{"compound": "Sc4SiAsSe2", "space_group": "P2/m", "method": "r2SCAN meta-GGA", "hull distance [meV/atom]": 8, "cohesive energy [eV/atom]": 5.15, "total DOS at the Fermi energy [per eV per atom]": 0.25, "bare electronic specific heat coefficient γ [mJ/(mol K²)]": 4.72, "density [g/cm³]": 4.45}
{"compound": "CeMn4S8", "space_group": "R-3m", "method": "r2SCAN meta-GGA", "hull distance [meV/atom]": 73, "cohesive energy [eV/atom]": 4.23, "total DOS at the Fermi energy [per eV per atom]": 0.42, "bare electronic specific heat coefficient γ [mJ/(mol K²)]": 13.0, "density [g/cm³]": 3.70}
{"compound": "Sr2Pd3AuSi4", "space_group": "P-4m2", "method": "r2SCAN meta-GGA", "hull distance [meV/atom]": 14, "cohesive energy [eV/atom]": 4.50, "total DOS at the Fermi energy [per eV per atom]": 0.50, "bare electronic specific heat coefficient γ [mJ/(mol K²)]": 11.8, "density [g/cm³]": 7.10, "formation enthalpy with spin-orbit coupling [eV/atom]": -0.706}
{"compound": "CoIr2PdGe4", "space_group": "Pm", "method": "PBEsol+DMFT", "electronic heat capacity coefficient [mJ/(mol K²)]": 7.152}
{"compound": "A15 Mo3Ir", "method": "PBEsol+DMFT", "electronic heat capacity coefficient [mJ/(mol K²)]": 12.664}
{"compound": "TiSbS2", "space_group": "R-3m", "method": "r2SCAN meta-GGA", "hull distance [meV/atom]": 100, "cohesive energy [eV/atom]": 4.31, "total DOS at the Fermi energy [per eV per atom]": 0.49, "bare electronic specific heat coefficient γ [mJ/(mol K²)]": 4.64, "density [g/cm³]": 4.63, "formation enthalpy with spin-orbit coupling [eV/atom]": -1.024}
{"compound": "HfCu2Zn", "space_group": "Fm-3m", "method": "r2SCAN meta-GGA", "hull distance [meV/atom]": 0.0, "cohesive energy [eV/atom]": 4.12, "total DOS at the Fermi energy [per eV per atom]": 0.31, "bare electronic specific heat coefficient γ [mJ/(mol K²)]": 2.96, "density [g/cm³]": 10.76, "formation enthalpy with spin-orbit coupling [eV/atom]": -0.214}
{"compound": "LaRu2Zn2C", "space_group": "P4/mmm", "method": "PBEsol+DMFT", "electronic heat capacity coefficient [mJ/(mol K²)]": 7.248}
{"compound": "Y2InB2", "space_group": "Cmmm", "method": "r2SCAN meta-GGA", "hull distance [meV/atom]": 56, "cohesive energy [eV/atom]": 5.19, "total DOS at the Fermi energy [per eV per atom]": 0.52, "bare electronic specific heat coefficient γ [mJ/(mol K²)]": 6.10, "density [g/cm³]": 5.67}
{"compound": "SmEr3S6", "space_group": "P2_1/m", "method": "r2SCAN meta-GGA", "entropy of lattice vibrations at 50 K [J/(mol K)]": 35, "entropy of lattice vibrations at 100 K [J/(mol K)]": 106, "entropy of lattice vibrations at 200 K [J/(mol K)]": 231, "entropy of lattice vibrations at 298 K [J/(mol K)]": 320, "entropy of lattice vibrations at 600 K [J/(mol K)]": 487, "entropy of lattice vibrations at 1000 K [J/(mol K)]": 613}
{"compound": "PtAlTe4", "space_group": "C2/m", "method": "r2SCAN+rVV10", "hull distance [meV/atom]": 49, "cohesive energy [eV/atom]": 3.70, "total DOS at the Fermi energy [per eV per atom]": 0.37, "bare electronic specific heat coefficient γ [mJ/(mol K²)]": 5.28, "density [g/cm³]": 7.75, "formation enthalpy with spin-orbit coupling [eV/atom]": -0.377}
{"compound": "SrPd3Au9", "space_group": "C2/m", "method": "r2SCAN meta-GGA", "hull distance [meV/atom]": 26, "cohesive energy [eV/atom]": 3.73, "total DOS at the Fermi energy [per eV per atom]": 0.33, "bare electronic specific heat coefficient γ [mJ/(mol K²)]": 10.0, "density [g/cm³]": 14.93, "formation enthalpy with spin-orbit coupling [eV/atom]": -0.270}